Simulation summary

r2SCAN predicts that NdScNpO6 [P-31c] has a cell volume V (18 atoms) of 262.6 Å³.
PBEsol gives Ca$_{4}$MgCo [F$\bar{4}$3m] a cell volume V of 2768 Å³, a number of atoms in the cell of 96 and a volume per atom of 28.83 Å³.